Ba₃Sr₃Bi₂N₂ [P6₃/mmc, #194] by r2SCAN shifted to the HSE06 gap + spin-orbit coupling => calculated absorption onset relative to the band gap 0.09 eV, direct-transition absorption onset at α = 10 × 10⁴ cm⁻¹ 1.68 eV, direct absorption coefficient at 589 nm 18 per μm, limiting efficiency of a 0.5-micrometre-thick solar cell based on the direct absorption spectrum 29.9 %
Y₄InSe₃ [Cmmm, #65] by r2SCAN+rVV10 => 5s-projected electron count per In site in the occupied bands 1.2, DOS-weighted average of E − E_F over occupied In 5s states -5.68 eV, 5p-projected electron count per In site in the occupied bands 2.5, DOS-weighted average of E − E_F over occupied In 5p states -1.41 eV, 4d-projected electron count per Y site in the occupied bands 2.1, 4p-projected electron count per Se site in the occupied bands 4.6
KPb2CeBr8 [P2/m] by r2SCAN+U => energy separation between the spin-up and spin-down valence band maxima 0.75 eV, energy separation between the spin-up and spin-down conduction band minima 0.64 eV
La₃CuSiSe₇ [P6₃, #173] by r2SCAN+rVV10 => formation energy per atom -1.70 eV/atom
Li₂UAt₆ [P-31m, #162] by HSE06 hybrid DFT => calculated band gap 2.19 eV
Sr₂Nb₂O₇(010) slab [Cmcm, #63] by r2SCAN meta-GGA => specific surface energy 0.51 J m⁻²
a-La-Al-Hf-O (cation ratio La:Al:Hf = 59:31:10) by r2SCAN+rVV10 (remark: a learned potential made the glass) => ρ 5.74 g/cm³
Ca₂HfZrO₆ [P2₁/c, #14], vacancy on the calcium sublattice by HSE06 hybrid DFT (remark: further charges may be stable) => (+4/+3) level's depth below the conduction band minimum 5.70 eV, (+3/+2) level's depth below the conduction band minimum 5.33 eV, (+2/−2) level relative to the valence band maximum 1.26 eV, (+2/−2) level's depth below the conduction band minimum 4.59 eV